First-principles data

Calculations on Ag2Au6Zn (P42/mnm) with r2SCAN yield an interband contribution to ε2 at 3 eV of 7.3 and an interband contribution to ε2 at 5 eV of 4.4.
Calculations on La3In2Sn (P-3m1) with r2SCAN yield an interband contribution to ε2 at 0.5 eV of 44, an interband contribution to ε2 at 0.75 eV of 53, an interband contribution to ε2 at 1 eV of 39, an interband contribution to ε2 at 1.25 eV of 37, an interband contribution to ε2 at 1.5 eV of 35 and an interband contribution to ε2 at 2 eV of 19.
Calculations on Rb₂HgPtBr₆ (Fm3̄m) with r2SCAN+rVV10 yield an interband contribution to ε2 at 0.5 eV of 41, an interband contribution to ε2 at 0.75 eV of 24, an interband contribution to ε2 at 1 eV of 18, an interband contribution to ε2 at 1.25 eV of 16, an interband contribution to ε2 at 1.5 eV of 10 and an interband contribution to ε2 at 2 eV of 1.9.
Calculations on VZn6 (Fm-3m) with r2SCAN yield an interband contribution to ε2 at 3 eV of 27 and an interband contribution to ε2 at 5 eV of 5.1.